When tetragonal IrAl₈ (space group #139) is calculated with DFT-PBEsol, the unit cell volume (18 atoms) is 275.6 Å³.

When SrAl2O4 (space group P21) is calculated with rev-vdW-DF2, the unit cell volume is 386.4 Å³, the number of formula units Z is 4 and the volume per atom is 13.80 Å³.

When Mg2GaAl2 (space group P2/m) is calculated with HSEsol+SOC, the unit cell volume is 92.30 Å³, the number of formula units Z is 1 and the volume per atom is 18.46 Å³.

When orthorhombic Mn₅FeC₃ (space group #31) is calculated with DFT-r2SCAN, the unit cell volume is 186.5 Å³ and the number of atoms in the cell is 18.